Computed values

cubic FeN (F4̄3m) by r2SCAN+rVV10 → total spin moment 0.00 μB/formula unit
tetragonal BiVSi₂S₂ (P4mm) by revTPSS (remark: another spin order may be lower) → total spin moment 1.13 μB/formula unit
Sc3Co9Sn3Si2 (P-62m) by GGA-PBE → total spin moment 0.00 μB/formula unit
RbCrVCl6 (P312) by v2-sregTM (remark: another spin order may be lower) → total spin moment 6.00 μB/formula unit
tetragonal Ti₄Nb₃Ni (P4/mmm) by r²SCAN → total spin moment 0.00 μB/formula unit
hexagonal Tm(OH)₃ by optB86b-vdW (remark: 4f moments left out) → total spin moment 0.00 μB/formula unit
orthorhombic Al₃VO₄Cl₄ (Fmm2) by HSE06+D3(BJ) (remark: another spin order may be lower) → total spin moment 2.00 μB/formula unit
tetragonal ZrHg (P4/mmm) by r²SCAN (remark: the magnetic order is undecided) → total spin moment 0.00 μB/formula unit
trigonal FeAu₃Al₆ (P3m1) by r²SCAN → total spin moment 0.00 μB/formula unit
monoclinic Na₂MnSe₃ (C2/m) by r2SCAN+rVV10 → total spin moment 0.00 μB/formula unit
tetragonal Pb₂TiO₄ (P4₂/mbc) by vdW-DF3-opt2 → total spin moment 0.00 μB/formula unit
Fe3CoAs4 (P21/m) by r²SCAN → total spin moment 0.00 μB/formula unit
hexagonal CsRbMoO₄ (P6₃mc) by GGA-PBE → total spin moment 0.00 μB/formula unit
trigonal Na₂Ca₅Si₄S₈ (P3̄m1) by r2SCAN+rVV10 → total spin moment 0.00 μB/formula unit
cubic Mg₂Pd (Fd3̄m) by r²SCAN → total spin moment 0.00 μB/formula unit
tetragonal LiMgRu₄Si₂ (P4/mmm) by r²SCAN → total spin moment 0.00 μB/formula unit
hexagonal VSSe (P6₃mc) by r2SCAN+D3(BJ)+SOC (remark: other calculations of this phase find no net moment) → total spin moment 1.03 μB/formula unit
monoclinic NiCuAg₂ (C2/m) by HSE (remark: doubtful: the cell isn't fully relaxed; another spin order may be lower) → total spin moment 0.97 μB/formula unit
SrCoPdO6 (P-31m) by WC (remark: doubtful: a missing or small moment may come from starting with too little spin, or none; another spin order may be lower) → total spin moment 2.01 μB/formula unit
LaB3O6 (C2/c) by HSE → total spin moment 0.00 μB/formula unit
tetragonal CrNi₅Cu₂ (I4/mmm) by PBEsol+SOC → total spin moment 1.37 μB/formula unit
rhombohedral Nb₇Ni₆ (R3̄m) by GGA-PBE → total spin moment 0.00 μB/formula unit
triclinic Fe₃TaO₆ (P1) by r2SCAN+U → total spin moment 3.0 μB/formula unit
MgMn4CoNi4 (Amm2) by r²SCAN → total spin moment 19.0 μB/formula unit